## Hf12TlInGe4C6 (P-6)
DFT-r2SCAN results
cell volume (Z = 1): 395.0 Å³
volume per atom: 16.46 Å³

## Hg2Zn3GeP2Se4 (P-4m2)
DFT-r2SCAN results
cell volume (Z = 1): 284.0 Å³

## V4ZnAl (P4/mmm)
DFT-r2SCAN results
cell volume (6 atoms): 83.88 Å³

## ScAlN2 (R-3m)
DFT-PBEsol results
cell volume (hexagonal axes, 12 atoms): 117.8 Å³

## K3SbS4 (Cmc21)
PBE+D3 results
cell volume (Z = 4): 932.9 Å³

## PdZn8 (I4/mmm)
DFT-r2SCAN results
cell volume (18 atoms): 251.2 Å³

## NiNb2Se6 (P42/mnm)
DFT-PBE results
cell volume: 402.0 Å³
number of atoms in the cell: 18

## TiTaC2 (P4/mmm)
DFT-PBEsol results
cell volume: 41.84 Å³
number of formula units Z: 1
volume per atom: 10.46 Å³

## MoRu2Ni2 (Fmm2)
DFT-r2SCAN results
cell volume: 254.8 Å³
number of atoms in the cell: 20

## Nb2GeC MAX phase
PET-OMat-S (machine-learned potential) results
cell volume (8 atoms): 116.7 Å³

## LaCuHg2 (Cmcm)
HISS results
cell volume (16 atoms): 382.0 Å³

## Ti2BAs (Cmcm)
DFT-PBEsol results
cell volume (16 atoms): 213.0 Å³

## Pt (Fm-3m)
DFT-PBEsol results
cell volume (4 atoms): 60.07 Å³

## VRuN (I-4m2)
DFT-PBE results
cell volume (12 atoms): 132.3 Å³

## FePSe (P21/c)
MACE-MPA-0 (machine-learned potential) results
cell volume (12 atoms): 172.9 Å³
volume per atom: 14.41 Å³

## Fe2Pd8Pt (C2/m)
MACE-MPA-0 (machine-learned potential) results
cell volume: 328.6 Å³
number of atoms in the cell: 22

## NaCl-type TlI
DFT-r2SCAN results
cell volume (Z = 4): 350.6 Å³
volume per atom: 43.83 Å³

## Sr2HfTiO6 (Amm2)
MACE-MPA-0 (machine-learned potential) results
cell volume (20 atoms): 268.8 Å³
volume per atom: 13.44 Å³

## Pd3Pt2GaI2 (I-4m2)
DFT-r2SCAN results
cell volume: 335.7 Å³
number of formula units Z: 2

## HfVO4 (R-3m)
CHGNet 0.3.0 (machine-learned potential) results
cell volume (hexagonal axes): 181.1 Å³
number of formula units Z: 3

## BaLaTi2O6 (Fm-3m)
DFT-PBE results
cell volume: 506.4 Å³
number of formula units Z: 4

## B20 PtAl (P213)
EAM (force field) results
cell volume: 122.4 Å³
number of formula units Z: 4

## Sc2InS (R-3m)
DFT-HSE06 results
cell volume (hexagonal axes): 249.2 Å³
number of formula units Z: 3

## PbFe2ZrO6 (R3)
SevenNet-l3i5 (machine-learned potential) results
cell volume (hexagonal axes, Z = 3): 377.3 Å³
volume per atom: 12.58 Å³

## Zr2RuSi (P63/mmc)
DFT-PBEsol results
cell volume (8 atoms): 146.7 Å³

## PbGe7 (Pmm2)
DFT-r2SCAN results
cell volume (8 atoms): 199.0 Å³

## CsBa3(N3)Te3 (P2/m)
DFT-r2SCAN results
cell volume: 365.9 Å³
number of atoms in the cell: 10

## LaScO3 (P3m1)
DFT-r2SCAN results
cell volume: 69.47 Å³
number of formula units Z: 1

## GeSiO4 (P-421m)
SevenNet-0+D3(BJ) (machine-learned potential) results
cell volume: 104.2 Å³
number of formula units Z: 2

## Ta2NbSi6 (C222)
TPSS results
cell volume: 259.2 Å³
number of formula units Z: 2

## YNiB2 (Amm2)
SCAN+rVV10 results
cell volume (8 atoms): 107.9 Å³

## ScMg2Cu (I4/mmm)
DFT-r2SCAN results
cell volume: 312.5 Å³
number of atoms in the cell: 16